Computed values

| compound | symmetry | case | theory | remark | formation energy with the Fermi level at midgap [eV] |
|---|---|---|---|---|---|
| Sr7Hf(BO3)6 | R-3 | N on O's site, site 18f at 0.04 0.16 0.38, in the growth that favours it most | r²SCAN with HSE06 band edges | - | 1.75 |
| ZnCu₂GeSe₂S₂ | Pmn2₁ | Mg substituting for Cu, in the growth limit that most favours this defect | r²SCAN with HSE06 band edges | further charges may be stable | 0.79 |
| InCa₃P₃ | Pnma | P vacancy, 4c site (0.25, 0.25, 0.63), most favorable growth conditions for this defect | r²SCAN with HSE06 band edges | further charges may be stable | 1.08 |
| Zn₂TeSe | R3m | Fe substituting for Zn, 3a site, fractional coordinates 0, 0, 0, growth limit where the defect forms most readily | r²SCAN+rVV10 with HSE06 band edges | - | 0.46 |
| AgHg2BS4 | Pmn21 | N on S's site, site 2a at 0 0.08 0.61, in the growth that favours it most | r²SCAN with HSE06 band edges | - | 3.70 |
| Mg₃BN₃ | P6₃/mmc | S substituting for N, Wyckoff 2c, x = 1/3, y = 2/3, z = 0.25, under growth conditions that most favour this defect | r²SCAN with HSE06 band edges | further charges may be stable | 0.50 |
| orthorhombic Bi₂Se₃ | - | Br substituting for Se, 4c site (0.22, 0.25, 0.3), most favorable growth conditions for this defect | r²SCAN+rVV10 with HSE06 band edges | further charges may be stable | -0.18 |
| BeNa₂SiO₄ | P2₁/c | Mg substituting for Na, Wyckoff 4e, fractional coordinates (0.0, 0.21, 0.11), defect formation energy minimized over allowed chemical potentials | r²SCAN with HSE06 band edges | further charges may be stable | -0.43 |
| CdMgO₂ | R3̄m | N substituting for O, in the growth limit that most favours this defect | r²SCAN with HSE06 band edges | - | 3.69 |
| Cu₂SrGeSe₄ | Ama2 | Mg substituting for Cu, in the growth limit that most favours this defect | r²SCAN with HSE06 band edges | - | 0.90 |
| SnTi₂O₆ | P3̄1m | Al substituting for Sn, in the growth limit that most favours this defect | r²SCAN with HSE06 band edges | - | 1.46 |
| 2H-GaSb | - | H at an interstitial site, in the growth limit that most favours this defect | r²SCAN+rVV10 with HSE06 band edges | - | 1.75 |